Compound  Space group  Case  Method  Remark  Transition level above valence band (+1/0) [eV]  Transition level below conduction band (+1/0) [eV]  Transition level above valence band (0/-1) [eV]
Rb2Cu2TiS4  P42/mcm  substitutional Mg on the Cu site  DD-RSH-CAM  further charges may be stable  1.98  1.61  2.29